First-principles data

## Li2MgCdP2 (#115)
r2SCAN meta-GGA results
unit-cell volume: 109.8 Å³
number of formula units Z: 1

## BT2 (#5)
r2SCAN meta-GGA results
cell volume V: 612.5 Å³
number of atoms in the cell: 48
volume per atom: 12.76 Å³

## RbO (#71)
DFT (PBEsol) results
volume of the conventional unit cell (8 atoms): 173.5 Å³
volume per atom: 21.68 Å³

## Cu2AlBSe4 (#40)
PET-OMat-S (machine-learned potential) results
volume of the conventional unit cell (32 atoms): 632.7 Å³

## Co2AlSi2 (P-3m1)
HSE06 hybrid DFT results
unit cell volume (5 atoms): 59.33 Å³

## CdInCl3 (#62)
r2SCAN+rVV10 results
unit cell volume: 514.4 Å³
number of atoms in the cell: 20
volume per atom: 25.72 Å³

## Os4Be2Si3 (Cmmm)
r2SCAN meta-GGA results
unit cell volume: 425.2 Å³
number of formula units Z: 4

## BeCdGe2As4 (#121)
HSE06 hybrid DFT results
volume of the conventional unit cell (Z = 2): 356.7 Å³
volume per atom: 22.29 Å³

## Al3PAsSb (#44)
DFT (PBE) results
unit cell volume: 295.5 Å³
number of atoms in the cell: 12
volume per atom: 24.63 Å³

## InGa3PBi2Sb (#8)
PET-OMAD-S (machine-learned potential) results
cell volume V: 464.6 Å³
number of formula units Z: 2

## SrCaC2O6 (#148)
MACE-MPA-0 (machine-learned potential) results
conventional cell volume (hexagonal axes): 409.5 Å³
number of formula units Z: 3
volume per atom: 13.65 Å³

## NbVO2F4 (#1)
r2SCAN+rVV10 results
conventional cell volume (8 atoms): 108.7 Å³